First-principles data

When FeCO3 (R-3c) is measured, the ordered moment is 5 μB (calcite type, for Fe, neutron diffraction). Calculations on siderite (FeCO3) with revPBE yield a spin moment at the Fe site of 3.37 μ_B. Calculations on Fe3Al2Si4 (Cmcm) with revTPSS yield a spin moment at the Fe site of 0.00 μ_B.